DFT results

formula & symmetry & case & method & remark & result \\
\hline
TeSeO6 & R32 & 2 + 2 superlattice & r2SCAN & - & ρ 6.003 g/cc; average nearest-neighbour interatomic distance 1.838 Å; lattice constant a 4.784 Å; c lattice constant 25.34 Å; average distance between Te and its 6 nearest neighbours 1.916 Å; average distance between Se and its 6 nearest neighbours 1.815 Å \\
Ni2Pd3 & C2/c & - & r2SCAN & - & ρ 10.8 g/cc \\
non-crystalline As30Ge26Te44 & - & - & r2SCAN+rVV10 & a learned potential made the glass & mass density 5.20 g/cc \\
Ti5B6 & Cmmm & - & r2SCAN & - & ρ 4.59 g/cc; E_compound − E_competing phases 3 meV/atom; cohesive energy 6.46 eV per atom; DOS(E_F) 0.36 per eV per atom \\
Mn2CrI4Br2 & C2/m & - & r2SCAN & - & ρ 4.56 g/cc; E_compound − E_competing phases 15 meV/atom; cohesive energy 2.84 eV per atom \\
GaHfF7 & Pmna & - & r2SCAN+rVV10 & - & ρ 6.08 g/cc; E_compound − E_competing phases 37 meV/atom; cohesive energy 5.33 eV per atom \\
MgHgZn2S4 & I-42m & - & r2SCAN & - & ρ 4.61 g/cc; E_compound − E_competing phases 31 meV/atom; cohesive energy 3.06 eV per atom \\
LiCoMnO4 & P4122 & - & r2SCAN+U & - & ρ 4.73 g/cc; E_compound − E_competing phases -35 meV/atom \\
cesium magnesium triiodide & P63/mmc & - & r2SCAN+rVV10 & - & ρ 4.45 g/cc; E_compound − E_competing phases -16 meV/atom; cohesive energy 2.85 eV per atom \\
strontium hydroxide fluoride & Pmn21 & - & r2SCAN & - & ρ 3.52 g/cc; E_compound − E_competing phases 41 meV/atom; cohesive energy 4.74 eV per atom \\
Ti10FeCo & I4/mmm & - & r2SCAN & - & ρ 5.207 g/cc; average nearest-neighbour interatomic distance 2.709 Å; lattice constant a 4.176 Å; c lattice constant 21.70 Å; Ti-site bond distance averaged over the first neighbor shell 2.943 Å \\
amorphous As49Te51 & - & - & r2SCAN+rVV10 & a learned potential made the glass & mass density 5.361 g/cc; Young's modulus E 19.660 GPa; mean coordination 2.570; mean bond length ⟨d⟩ 2.638 Å; ΔE_form 0.122 eV per atom \\